Calculated properties

Crystal, Space group, Method, Crystal density [g/cc], Signed distance to the hull of all other phases (positive above) [meV per atom], Energy of cohesion [eV atom⁻¹]
Ge2ON2, "Cc, #9", r²SCAN, 4.65, 281, 4.41